First-principles data

Cs3NaPu2Br9 (#164); r²SCAN+U; net moment 0.73 μB per atom
PdNbI6 (#12); r²SCAN+rVV10; net moment 0.00 μB per atom
U4Ru7Ge6 (#229); DFT (r2SCAN); net moment 0.39 μB per atom
Na4(CN)2(CN2) (#122); DFT (r2SCAN); net moment 0.00 μB per atom
ZnBe2N2 (#166); hybrid DFT (HSE06); net moment 0.00 μB per atom
PbCrF6 (#148); DFT-PBEsol; net moment 0.25 μB per atom
FeTa3N6 (#38); DFT (r2SCAN); net moment 0.00 μB per atom
szomolnokite (FeSO4·H2O) (#15); r²SCAN+U; net moment 0.00 μB per atom
Rb5Pu2F12 (C2/m); r²SCAN+U; net moment 0.47 μB per atom
CeAg8Te6 (R-3); r²SCAN+rVV10; net moment 0.00 μB per atom
SrCuMn2O5 (#1); r²SCAN+U (remark: the magnetic order is undecided); net moment 0.01 μB per atom
Fe7Rh3PdNi3 (#99), in the Fe7Co3PdNi3 lattice; DFT (r2SCAN) (remark: doubtful: it relaxed to a cell whose proportions differ from the given one's by over 8%); net moment 1.92 μB per atom
SrMnAl6 (#123); SCAN+rVV10; net moment 0.37 μB per atom
Nb2Mn3Sn (R-3m); BLYP; net moment 0.58 μB per atom
CuOsCl6 (#12); r²SCAN+rVV10; net moment 0.00 μB per atom
Mg2InN (#194); r²SCAN+rVV10; net moment 0.00 μB per atom